First-principles data

| Crystal | Space group | Method | ΔH_f [eV per atom] |
|---|---|---|---|
| RbKSn2O3 | P213, no. 198 | r²SCAN+rVV10 | -1.62 |